Simulation summary

CaMgSc4S8 (space group R3m) by r2SCAN meta-GGA => Vzz(Ca) 0.37 ×10²¹ V/m², Ca quadrupolar asymmetry parameter ηQ 0.00, magnitude of the Ca quadrupole coupling constant 0.365 MHz, highest Ca NQR frequency 0.078 MHz, Vzz(Mg) -0.135 ×10²¹ V/m², Mg quadrupolar asymmetry parameter ηQ 0.00
MnPt2Cu (space group P4/mmm) by r2SCAN meta-GGA => absolute value of the spin moment μS at the Mn site (SOC included) 3.95 μ_B
Hf2N3Y2 (space group C2/m) by r2SCAN meta-GGA => enthalpy of formation -1.67 eV atom⁻¹
Al5CuTe8 (space group C2) by r²SCAN+rVV10 => frequency of the highest phonon mode 363 cm⁻¹, highest zone-centre LO frequency 361 cm⁻¹, mean vibrational frequency 168 cm⁻¹, Debye temperature θD from the average phonon frequency 322 K, widest gap in the phonon density of states 76 cm⁻¹, zero-point energy (ZPE) 31.2 meV per atom